First-principles data

DFT-r2SCAN gives MgFeGe [P4/nmm, tetragonal] a wavelength (dip in reflectance) of 450 nm and a reflectance (dip in reflectance) of 40 %. DFT-r2SCAN gives Ga8As7P [F-43m, cubic] an energy above hull of 3 meV/atom, a cohesive energy of 3.35 eV/atom and a density of 5.15 g/cm³. DFT-r2SCAN predicts that Ba2MgPtO6 [Fm-3m] has a site moments (Pt) of 0.57 μB and a site moments (O) of 0.19 μB. r2SCAN+rVV10 gives a SrAg5(0001)/La4Ti3O12(0001) stack (remark: this method failed a lab check: work of separation) a work of separation of 1.35 J/m². r2SCANh gives CuTa3O8 [P2_1/c, monoclinic] a calculated least direct gap of 1.98 eV, a calculated band gap with spin-orbit coupling of 1.85 eV, a density of 8.75 g/cm³ and an energy above competing phases of 34 meV/atom. r2SCAN + SOC gives proustite Ag3AsS3 a undoped Seebeck coefficient (900 K) of 5 μV/K. DFT-r2SCAN gives LiCeNp2Se4 [P2/m] a states at Fermi level with spin-orbit coupling of 0.48 per eV per atom. DFT-r2SCAN predicts that Zr2Ir3Si [R-3m, rhombohedral] has a states at the Fermi level per eV per atom of its element (Zr 4d) of 0.59, a states at the Fermi level per eV per atom of its element (Ir 5d) of 0.33 and a states at the Fermi level per eV per atom of its element (Si 3p) of 0.26. r2SCAN+rVV10 predicts that CsIn7S9 [Pmmn, orthorhombic] (T = 600 K) has a lattice thermal conductivity within one 100 nm grain (a) of 0.95 W/(m K), a lattice thermal conductivity within one 100 nm grain (b) of 0.36 W/(m K) and a lattice thermal conductivity within one 100 nm grain (c) of 0.52 W/(m K). DFT-r2SCAN predicts that Al3AsSb2 [P-4m2, tetragonal] has a hole mass (harmonic mean over directions) of 0.223 m_e. MS-B86bl gives CaCu2Ag2 [I4/mmm, tetragonal] a density of states within about 0.2 eV of the Fermi level of 0.365 states/eV per atom. DFT-r2SCAN predicts that a C_O-H_i pair in m-HfO2 (remark: C_O–H_i(+7) may not be converged; C_O–H_i(+5) may not be converged) has a transition level above valence band (+7/+5) of 0.57 eV. r2SCAN+U+rVV10 gives Cs2RbMn3Cl9 [R-3m, rhombohedral] a field gradient Vzz (Cs) of 2.30 ×10²¹ V/m², a field gradient's asymmetry (Cs) of 0.00, a quadrupole coupling size (Cs) of 0.190 MHz, a highest NQR line (Cs) of 0.041 MHz, a field gradient Vzz (Rb) of 0.58 ×10²¹ V/m² and a field gradient's asymmetry (Rb) of 0.00. DFT-r2SCAN predicts that Sc2RhSn6 [Cmmm, orthorhombic] has a field gradient Vzz (Sc) of -0.85 ×10²¹ V/m², a field gradient's asymmetry (Sc) of 0.30, a quadrupole coupling size (Sc) of 4.50 MHz and a highest NQR line (Sc) of 0.957 MHz. SOGGA predicts that NiPt5Cu4Ga2 [C2/m, monoclinic] (under 12 GPa) has a density of states within about 0.4 eV of the Fermi level of 0.417 states/eV per atom. DFT-r2SCAN gives coesite (SiO2) (+1.6% biaxial strain in (010), no Poisson relaxation) an electron effective mass of 0.47 electron masses. Experiment gives SiO2 (amorphous) an electron mass of 0.5 m_e (film, tunnelling effective mass, thermally grown thin oxide, Fowler-Nordheim tunnelling).